Calculated properties

Formula  Symmetry  Functional  Result
Sr₆TeS₄Se  C2/m  r²SCAN  volume of the conventional unit cell 716.1 Å³; number of formula units Z 2
PbSi₄C₅  R3m  PET-MAD-S 1.6 (machine-learned potential)  unit-cell volume (hexagonal axes, Z = 3) 355.7 Å³; volume per atom 11.86 Å³
CaMg4Ge3  P4/mmm  r²SCAN  unit cell volume 175.1 Å³; number of formula units Z 1
Zr₂NiGe  P2₁/m  MACE-MPA-0 (machine-learned potential)  unit cell volume (Z = 2) 144.5 Å³
HfSiO₄  P4̄m2  r²SCAN  volume of the unit cell (Z = 1) 60.57 Å³
karelianite (V₂O₃)  -  r²SCAN  volume of the conventional unit cell (hexagonal axes) 301.7 Å³; number of atoms in the cell 30
Li₂Sr₂Al(PO₄)₃  P2₁/c  r²SCAN  unit-cell volume (80 atoms) 938.4 Å³
LiNbO3-type MnSnO₃  -  r2SCAN+U  conventional cell volume (hexagonal axes) 354.6 Å³; number of atoms in the cell 30
CS₁₄  R3̄m  r2SCAN+D3(BJ)  unit cell volume (hexagonal axes, 45 atoms) 1142 Å³; volume per atom 25.39 Å³
Al₂GaF₉  P3̄m1  LDA  unit cell volume 143.1 Å³; number of formula units Z 1; volume per atom 11.93 Å³
Na₂TaNbO₆  Imm2  MACE-MPA-0 (machine-learned potential)  unit cell volume 257.6 Å³; number of formula units Z 2
Fr₄NpO₅  I4  r2SCAN+rVV10  unit cell volume 494.8 Å³; number of atoms in the cell 20
Cr₂TiO₅  C2/c  r2SCAN+U  cell volume (32 atoms) 326.4 Å³
PdAl₇Ru₈O₃₂  P1̄  r²SCAN  unit cell volume (48 atoms) 475.2 Å³
κ-Co₃AlC  Pm3̄m  r²SCAN  volume of the conventional unit cell 51.40 Å³; number of atoms in the cell 5; volume per atom 10.28 Å³
RhPtNiAl3  P4mm  r²SCAN  unit-cell volume 78.81 Å³; number of atoms in the cell 6; volume per atom 13.13 Å³